Simulation summary

## RhIr3Ge4 (Pm)
DFT (r2SCAN) results
unscreened intraband plasma energy: 4.83 eV
lowest bare plasma energy over all polarisations: 3.21 eV
lowest-energy plasmon: 20.97 eV
absorptance averaged over the solar spectrum in the opaque limit: 50 %
daylight transmittance of a 10 nm film: 30 %
width of the hyperbolic region: 0.24 eV

## As6Ca3Hf2Sc (#12)
DFT (r2SCAN) results
unscreened intraband plasma energy: 2.73 eV
lowest bare plasma energy over all polarisations: 2.11 eV
lowest-energy plasmon: 16.56 eV
absorptance averaged over the solar spectrum in the opaque limit: 61 %
daylight transmittance of a 10 nm film: 36 %
width of the hyperbolic region: 0.00 eV

## Ti3W2MoB4 (Amm2)
DFT (r2SCAN) results
unscreened intraband plasma energy: 3.92 eV
lowest bare plasma energy over all polarisations: 3.07 eV
lowest-energy plasmon: 23.09 eV
absorptance averaged over the solar spectrum in the opaque limit: 44 %
daylight transmittance of a 10 nm film: 18 %
width of the hyperbolic region: 0.00 eV

## Au4Ca3Zn7 (#12)
DFT (r2SCAN) results
unscreened intraband plasma energy: 4.81 eV
lowest bare plasma energy over all polarisations: 4.12 eV
lowest-energy plasmon: 11.08 eV
−ε′/ε″ (633 nm): 1.1
absorptance averaged over the solar spectrum in the opaque limit: 26 %
daylight transmittance of a 10 nm film: 28 %

## La2Ir3ZnP4 (P-4m2)
DFT (r2SCAN) results
unscreened intraband plasma energy: 4.17 eV
lowest bare plasma energy over all polarisations: 2.86 eV
lowest-energy plasmon: 16.79 eV
absorptance averaged over the solar spectrum in the opaque limit: 50 %
daylight transmittance of a 10 nm film: 36 %
width of the hyperbolic region: 0.00 eV

## WRu2 (C2/m)
DFT (r2SCAN) results
unscreened intraband plasma energy: 5.50 eV
lowest bare plasma energy over all polarisations: 4.60 eV
lowest-energy plasmon: 10.82 eV
absorptance averaged over the solar spectrum in the opaque limit: 33 %
daylight transmittance of a 10 nm film: 9 %
width of the hyperbolic region: 0.00 eV

## La3Ir3Ga2 (Cmcm)
DFT (r2SCAN) results
unscreened intraband plasma energy: 2.79 eV
lowest bare plasma energy over all polarisations: 1.74 eV
lowest-energy plasmon: 13.60 eV
absorptance averaged over the solar spectrum in the opaque limit: 42 %
daylight transmittance of a 10 nm film: 23 %
width of the hyperbolic region: 0.00 eV

## AlIn2Pd8 (#71)
DFT (r2SCAN) results
unscreened intraband plasma energy: 5.05 eV
lowest bare plasma energy over all polarisations: 4.47 eV
−ε′/ε″ (633 nm): 0.58
absorptance averaged over the solar spectrum in the opaque limit: 34 %
daylight transmittance of a 10 nm film: 29 %
width of the hyperbolic region: 0.00 eV

## LaIn2Al (P4/mmm)
DFT (r2SCAN) results
unscreened intraband plasma energy: 5.84 eV
lowest bare plasma energy over all polarisations: 5.57 eV
lowest-energy plasmon: 12.24 eV
−ε′/ε″ (633 nm): 0.72
absorptance averaged over the solar spectrum in the opaque limit: 29 %
daylight transmittance of a 10 nm film: 18 %

## MnNiSi2Zr (#119)
DFT (r2SCAN) results
unscreened intraband plasma energy: 1.95 eV
lowest-energy plasmon: 18.47 eV
absorptance averaged over the solar spectrum in the opaque limit: 46 %
daylight transmittance of a 10 nm film: 26 %
absorptive part ε2 of the interband dielectric function averaged from 800 to 2500 nm: 38

## Al2CuZr (#166)
DFT (r2SCAN) results
unscreened intraband plasma energy: 3.21 eV
lowest bare plasma energy over all polarisations: 2.79 eV
lowest-energy plasmon: 16.28 eV
absorptance averaged over the solar spectrum in the opaque limit: 44 %
daylight transmittance of a 10 nm film: 20 %
width of the hyperbolic region: 0.00 eV

## BiCSc2 (#194)
DFT (r2SCAN) results
unscreened intraband plasma energy: 4.34 eV
lowest bare plasma energy over all polarisations: 1.32 eV
lowest-energy plasmon: 6.60 eV
absorptance averaged over the solar spectrum in the opaque limit: 45 %
daylight transmittance of a 10 nm film: 31 %
width of the hyperbolic region: 0.29 eV

## BaNi2Rh (R-3m)
DFT (r2SCAN) results
unscreened intraband plasma energy: 2.75 eV
lowest bare plasma energy over all polarisations: 0.49 eV
lowest-energy plasmon: 7.07 eV
−ε′/ε″ (633 nm): 0.22
absorptance averaged over the solar spectrum in the opaque limit: 40 %

## Y2Ni2Zn (C2/c)
DFT (r2SCAN) results
unscreened intraband plasma energy: 2.92 eV
lowest bare plasma energy over all polarisations: 2.45 eV
lowest-energy plasmon: 13.20 eV
−ε′/ε″ (633 nm): 0.22
absorptance averaged over the solar spectrum in the opaque limit: 38 %
daylight transmittance of a 10 nm film: 25 %

## BaPt2Sb2 (#129)
DFT (r2SCAN) results
unscreened intraband plasma energy: 4.26 eV
lowest bare plasma energy over all polarisations: 2.31 eV
lowest-energy plasmon: 12.24 eV
−ε′/ε″ (633 nm): 0.26
absorptance averaged over the solar spectrum in the opaque limit: 44 %
daylight transmittance of a 10 nm film: 39 %

## Ag2BiGa2 (#139)
DFT (r2SCAN) results
unscreened intraband plasma energy: 7.68 eV
lowest bare plasma energy over all polarisations: 5.87 eV
lowest-energy plasmon: 11.43 eV
−ε′/ε″ (633 nm): 0.83
absorptance averaged over the solar spectrum in the opaque limit: 23 %
daylight transmittance of a 10 nm film: 16 %